1. Ge2SeI2 (space group R-3m): r2SCAN+D4 volume of the conventional unit cell (hexagonal axes, 15 atoms) 449.7 Å³, volume per atom 29.98 Å³
2. CdAlSbSe (space group R3m): SevenNet-l3i5 (machine-learned potential) conventional cell volume (hexagonal axes, Z = 3) 360.6 Å³, volume per atom 30.05 Å³
3. HfTi3O8 (space group P2/m): SevenNet-l3i5 (machine-learned potential) unit cell volume 134.3 Å³, number of formula units Z 1
4. ordered GeS0.25Se0.25Te0.5 (space group P21/m): rev-vdW-DF2 volume of the unit cell (16 atoms) 393.9 Å³
5. Ag4SnSb (space group P4mm): PBEsol volume of the unit cell 120.0 Å³, number of atoms in the cell 6
6. Na2LiUS4 (space group P2/m): r2SCAN unit cell volume (Z = 1) 171.5 Å³
7. ordered Mg0.25Zn0.75S (space group P-43m): HSE06 unit cell volume 165.0 Å³, number of atoms in the cell 8
8. Ta2CoNiSi2 (space group R3m): PBEsol unit cell volume (hexagonal axes) 262.4 Å³, number of formula units Z 3
9. CdZn (space group Pm-3m): PET-OMat-S (machine-learned potential) volume of the unit cell 39.72 Å³, number of formula units Z 1
10. Li2ZnVF7 (space group Imma): PBE+U cell volume (44 atoms) 548.7 Å³
11. Zn3SSe2 (space group P3m1): r2SCAN-L volume of the unit cell 262.4 Å³, number of atoms in the cell 12
12. MgHgZn2TeSe3 (space group Cm): PBEsol unit-cell volume (16 atoms) 419.7 Å³
13. SrAuSi3 (space group I4mm): r2SCAN unit cell volume (10 atoms) 194.1 Å³, volume per atom 19.41 Å³
14. NbCoNiCu (space group Pmmm): PBEsol cell volume (Z = 1) 48.68 Å³
15. Ni2In-type MnNiGe: RPBE unit-cell volume 78.58 Å³, number of formula units Z 2
16. Sr2Cu3O5 (space group Cmmm): r2SCAN+rVV10 volume of the conventional unit cell 271.0 Å³, number of formula units Z 2
17. Hf5Nb3Te4 (space group P4mm): r2SCAN+rVV10 unit-cell volume (Z = 1) 281.4 Å³
18. Sc3ZnAl2 (space group P4/mmm): BEEF-vdW cell volume V (Z = 1) 114.6 Å³
19. Sr4MoFe3O12 (space group P4/mmm): MACE-MPA-0 (machine-learned potential) volume of the unit cell 251.4 Å³, number of atoms in the cell 20
20. La2Co4GeSi3 (space group P4mm): r2SCAN unit cell volume 164.8 Å³, number of formula units Z 1
21. Cs3SrF5 (space group Amm2): r2SCAN unit cell volume 456.5 Å³, number of formula units Z 2
22. WMoS3Se (space group P3m1): PBE+D3(BJ) cell volume V 107.4 Å³, number of formula units Z 1
23. MgCd2HgTe4 (space group P3m1): r2SCAN unit cell volume 279.9 Å³, number of formula units Z 1
24. La3TiO4Cl5 (space group Pnma): PET-OMat-S (machine-learned potential) cell volume 1025 Å³, number of atoms in the cell 52
25. Cs3Rb2VF9 (space group P-1): r2SCAN+U cell volume V (Z = 1) 326.8 Å³
26. Cs2AgLaCl6 (space group Fm-3m): LDA conventional cell volume (40 atoms) 1214 Å³
27. LuScS2 (space group P4/mmm): r2SCAN volume of the unit cell 74.28 Å³, number of atoms in the cell 4
28. Au3Al (space group I4/mcm): EAM (force field) (remark: doubtful: it relaxed to a cell whose proportions differ from the given one's by over 8%) volume of the unit cell (Z = 4) 271.4 Å³
29. Ti4Al2CN (space group P-3m1): PBEsol conventional cell volume 106.0 Å³, number of formula units Z 1, volume per atom 13.25 Å³
30. MnCuCoNi5 (space group Pmmm): PBEsol volume of the conventional unit cell (Z = 1) 85.31 Å³, volume per atom 10.66 Å³
31. MgZnGe2O6 (space group R3): rigid-ion Morse (force field) unit cell volume (hexagonal axes) 294.8 Å³, number of formula units Z 3, volume per atom 9.826 Å³
32. ordered NaTaSe0.5S1.5 (space group P3m1): SCAN+rVV10 volume of the unit cell (8 atoms) 143.0 Å³, volume per atom 17.87 Å³